Computed values

tetragonal W2InLaO8 (space group I-4, no. 82) by r²SCAN with independent particles and HSE06's gap, at 589 nm => birefringence Δn at 589 nm for a photon energy below the direct gap 0.109, refractive index at 589 nm (for photon energies below the direct gap) 2.32
monoclinic Nb2MgTl4O8 (space group C2/m, no. 12) by r²SCAN with independent particles and HSE06's gap, at 589 nm => birefringence Δn at 589 nm for a photon energy below the direct gap 0.025, refractive index at 589 nm (for photon energies below the direct gap) 2.19